Simulation summary

* brannerite-type cadmium metavanadate: r2SCAN+rVV10 Raman scattering efficiency of the strongest peak in the 700–1400 cm⁻¹ range 2215.9 10⁻⁹ per cm and steradian, total Raman scattering efficiency in the 700–1400 cm⁻¹ range (excluding LO modes) 2502.6 10⁻⁹ per cm and steradian